When SrSn₃Cl₈ (space group Pm3̄m, #221) is calculated with r²SCAN+rVV10, the energy separation ΔE to the next valence band is 0.00 eV. We ran r2SCAN on Y₂Te₄O₁₁ (space group C2/c, #15) and found that its energy separation ΔE to the next valence band is 0.13 eV. We ran r²SCAN+rVV10 on K₂CeI₂Cl₄ (space group C2/m, #12) and found that its energy separation ΔE to the next valence band is 0.01 eV. When C₂H₆O₆S₂Zn (space group Cc, #9) is calculated with r²SCAN+rVV10, the energy separation ΔE to the next valence band is 0.00 eV. When SnH3SBr3 (space group Pmc21) is calculated with r²SCAN+rVV10, the energy separation ΔE to the next valence band is 1.50 eV. When BaLaBS₄ (space group P2₁/m, #11) is calculated with r2SCAN, the energy separation ΔE to the next valence band is 0.14 eV. We ran r²SCAN+rVV10 on C₁₃H₁₁ClF₃NO₂ (space group P1̄, #2) and found that its energy separation ΔE to the next valence band is 0.12 eV. We ran r²SCAN+rVV10 on Y₂S₃ (space group Ia3̄, #206) and found that its energy separation ΔE to the next valence band is 0.00 eV. We ran r²SCAN+rVV10 on NaAg₃Br₄ (space group I4̄2m, #121) and found that its energy separation ΔE to the next valence band is 0.00 eV. When Ga₂₃O₂₇N₅ (space group P1, #1) is calculated with r2SCAN, the energy separation ΔE to the next valence band is 0.35 eV. We ran r2SCAN on ordered Cu₂Cd₀.₅Zn₀.₅SnS₄ (space group P4̄2m, #111) and found that its energy separation ΔE to the next valence band is 0.00 eV. We ran r²SCAN+rVV10 on RbSrIrCl₆ (space group P312, #149) and found that its energy separation ΔE to the next valence band is 0.01 eV. When (H3O)Al(H5O2)F5·2H2O (space group Pc) is calculated with r²SCAN+rVV10, the energy separation ΔE to the next valence band is 0.00 eV. When Zn₂P₂O₇ (space group C2, #5) is calculated with r2SCAN, the energy separation ΔE to the next valence band is 0.13 eV. We ran r2SCAN on K₃Pr(PO₄)₂ (space group P2₁/m, #11) and found that its energy separation ΔE to the next valence band is 0.00 eV. When Ba₂SrIn₂As₄ (space group C2/m, #12) is calculated with r²SCAN+rVV10, the energy separation ΔE to the next valence band is 0.51 eV. When YP5O14 (space group P1) is calculated with r2SCAN, the energy separation ΔE to the next valence band is 0.02 eV. We ran r2SCAN on KYTi₂O₆ (space group C2/c, #15) and found that its energy separation ΔE to the next valence band is 0.06 eV. When Ag3RhF6 (space group P21/c) is calculated with r2SCAN, the energy separation ΔE to the next valence band is 0.00 eV. We ran r2SCAN on PON (space group Cc) and found that its energy separation ΔE to the next valence band is 0.29 eV. When C₉H₁₈CoN₃OS₂ (space group P1̄, #2) is calculated with r²SCAN+rVV10, the energy separation ΔE to the next valence band is 0.02 eV. When CsCuZrBr6 (space group C2) is calculated with r²SCAN+rVV10, the energy separation ΔE to the next valence band is 0.05 eV. We ran r²SCAN+rVV10 on ZnGa2TeSe3 (space group P1) and found that its energy separation ΔE to the next valence band is 0.15 eV. When TlS₂AtO₈ (space group C2/m, #12) is calculated with r2SCAN, the energy separation ΔE to the next valence band is 0.29 eV. We ran r²SCAN+rVV10 on CsK₂AsS₄ (space group I4̄2m, #121) and found that its energy separation ΔE to the next valence band is 0.00 eV. When K₂SbF₅ (space group P2₁/c, #14) is calculated with r2SCAN, the energy separation ΔE to the next valence band is 0.00 eV. We ran r2SCAN on Ca₂GaAlO₅ (space group Ima2, #46) and found that its energy separation ΔE to the next valence band is 0.43 eV. We ran r²SCAN+rVV10 on Cs₆AuH₃F₂ (space group C2/m, #12) and found that its energy separation ΔE to the next valence band is 0.16 eV. We ran r2SCAN on Cs₂RbIrO₆ (space group Fm3̄m, #225) and found that its energy separation ΔE to the next valence band is 0.00 eV. When Nb₂Rh₂GaSb (space group I4̄2d, #122) is calculated with r2SCAN, the energy separation ΔE to the next valence band is 0.00 eV. We ran r2SCAN on Sr₆Y₂Ga₄O₁₅ (space group C2, #5) and found that its energy separation ΔE to the next valence band is 0.01 eV. We ran r2SCAN on langasite-type La₃Ga₅ZrO₁₄ and found that its energy separation ΔE to the next valence band is 0.00 eV.